1. Rh3PtPbSb3 in P3m1: r2SCAN cell volume (Z = 1) 159.0 Å³
2. trigonal Hg2AsI in #156: PBEsol cell volume (Z = 1) 116.1 Å³, volume per atom 29.02 Å³